Calculations on Hf3Ru4Al (R-3m, No. 166) with PBEsol+DMFT yield an electronic heat capacity coefficient γ of 7.008 mJ/(mol K²).

Calculations on TaMoCN (Imm2, No. 44) with PBEsol+DMFT yield an electronic heat capacity coefficient γ of 0.324 mJ/(mol K²).

With PBEsol+DMFT, we obtain for NiAs-type titanium(II) sulfide (TiS) an electronic heat capacity coefficient γ of 4.786 mJ/(mol K²).

Calculations on Ta2MoAu (Fm-3m, No. 225) with PBEsol+DMFT yield an electronic heat capacity coefficient γ of 6.192 mJ/(mol K²).

With PBEsol+DMFT, we obtain for Co3NiPt4 (I4/mmm) an electronic heat capacity coefficient γ of 125.60 mJ/(mol K²).

With PBEsol+DMFT, we obtain for Mn13Co2 (C2/m, No. 12) (pressure: 7.5 GPa) an electronic heat capacity coefficient γ of 91.35 mJ/(mol K²).

Calculations on Co3Ga (Pm-3m) with PBEsol+DMFT yield an electronic heat capacity coefficient γ of 47.88 mJ/(mol K²).

Calculations on C54 titanium digermanide (TiGe2) with PBEsol+DMFT yield an electronic heat capacity coefficient γ of 2.871 mJ/(mol K²).

Calculations on Ni2AgIn4 (R-3m, No. 166) with PBEsol+DMFT yield an electronic heat capacity coefficient γ of 8.456 mJ/(mol K²).

Calculations on the LaNi2SbN (1 0 0) surface (Cmcm, No. 63) (3.8-Å-thick slab) with PBEsol+DMFT yield an electronic heat capacity coefficient γ of 10.695 mJ/(mol K²).

With PBEsol+DMFT, we obtain for TaRu3 (P63/mmc, No. 194) an electronic heat capacity coefficient γ of 14.216 mJ/(mol K²).

With PBEsol+DMFT, we obtain for SrNiAl2 (Cmcm, No. 63) an electronic heat capacity coefficient γ of 4.756 mJ/(mol K²).

With PBEsol+DMFT, we obtain for Y2Cr2C3 (C2/m, No. 12) (under biaxial strain of -1% in the (001) plane) an electronic heat capacity coefficient γ of 12.677 mJ/(mol K²).

Calculations on BaCo6As2 (P4/mmm, No. 123) (under biaxial strain of +1.6% in the (001) plane) with PBEsol+DMFT yield an electronic heat capacity coefficient γ of 148.86 mJ/(mol K²).

Calculations on Ta2WMo (P4/mmm) with PBEsol+DMFT yield an electronic heat capacity coefficient γ of 6.744 mJ/(mol K²).

Calculations on PdGaSn (R3m, No. 160) with PBEsol+DMFT yield an electronic heat capacity coefficient γ of 2.724 mJ/(mol K²).

With PBEsol+DMFT, we obtain for nickel disilicide (NiSi2) (P4/mmm, No. 123) an electronic heat capacity coefficient γ of 2.583 mJ/(mol K²).

Calculations on YTi2N3 (I4/mmm, No. 139) with PBEsol+DMFT yield an electronic heat capacity coefficient γ of 6.804 mJ/(mol K²).

With PBEsol+DMFT, we obtain for SrYMg4Co2 (Amm2) an electronic heat capacity coefficient γ of 22.312 mJ/(mol K²).

With PBEsol+DMFT, we obtain for Mo3PtS4Te4 (R3m, No. 160) an electronic heat capacity coefficient γ of 6.79 mJ/(mol K²).

With PBEsol+DMFT, we obtain for LaCo3B2 (P6/mmm) an electronic heat capacity coefficient γ of 10.260 mJ/(mol K²).

With PBEsol+DMFT, we obtain for TaRu3B (Pm-3m, No. 221) an electronic heat capacity coefficient γ of 3.745 mJ/(mol K²).

With PBEsol+DMFT, we obtain for Pd2Ag (I4/mmm, No. 139) an electronic heat capacity coefficient γ of 4.488 mJ/(mol K²).

Calculations on Fe3GaC2 (P63/mmc, No. 194) with PBEsol+DMFT yield an electronic heat capacity coefficient γ of 46.764 mJ/(mol K²).

With PBEsol+DMFT, we obtain for Cr3Si-type Mo3Al an electronic heat capacity coefficient γ of 4.432 mJ/(mol K²).

Calculations on V2Pt3S6Se4 (P3m1) (on the lattice of Nb2Pt3S6Se4) with PBEsol+DMFT yield an electronic heat capacity coefficient γ of 68.32 mJ/(mol K²).

Calculations on Nb3MoO6 (R3, No. 146) with PBEsol+DMFT yield an electronic heat capacity coefficient γ of 22.29 mJ/(mol K²).

With PBEsol+DMFT, we obtain for Ti3Al2 (R-3m, No. 166) an electronic heat capacity coefficient γ of 17.365 mJ/(mol K²).

Calculations on CaFe2Si2 (I4/mmm, No. 139) (uniaxial strain ε = -2% along [001]) with PBEsol+DMFT yield an electronic heat capacity coefficient γ of 15.925 mJ/(mol K²).

With PBEsol+DMFT, we obtain for VCr2 (I4/mmm, No. 139) an electronic heat capacity coefficient γ of 3.807 mJ/(mol K²).

Calculations on La2PdPtGe2N2 (P-4m2, No. 115) with PBEsol+DMFT yield an electronic heat capacity coefficient γ of 6.584 mJ/(mol K²).

With PBEsol+DMFT, we obtain for CaMnRhP2 (I-4m2, No. 119) an electronic heat capacity coefficient γ of 6.600 mJ/(mol K²).